HSE06 hybrid DFT predicts that monoclinic Al₈C₂S₇O [Cm, no. 8] has a lattice constant a of 9.970 Å, a lattice constant b of 6.671 Å, a lattice constant c of 10.08 Å, a density of 2.385 g/cm³, a mean distance to the nearest neighbour of 2.056 Å and a β of the conventional cell of 94.43 °. r2SCAN meta-GGA predicts that tetragonal W₈Pt [I4/mmm, no. 139] (at 12 GPa) has a lattice constant a of 9.329 Å, a lattice constant c of 3.190 Å, a density of 19.93 g/cm³, a mean distance to the nearest neighbour of 2.687 Å, a shortest distance from W to its first shell of neighbours of 2.654 Å and a longest distance from W to its first shell of neighbours of 3.190 Å. HSE06 hybrid DFT gives rhombohedral CaLaPS [R3m, no. 160] a lattice constant a of 4.203 Å, a lattice constant c of 20.27 Å, a density of 3.887 g/cm³, a mean distance to the nearest neighbour of 2.929 Å and a mean distance from P to its 6 nearest neighbours of 2.924 Å. DFT (PBEsol) predicts that monoclinic Ba₂Zn₃ [C2/m, no. 12] has a lattice constant a of 7.497 Å, a lattice constant b of 10.37 Å, a lattice constant c of 4.480 Å, a density of 5.595 g/cm³, a mean distance to the nearest neighbour of 2.888 Å and a mean distance from Zn to its 3 nearest neighbours of 2.569 Å.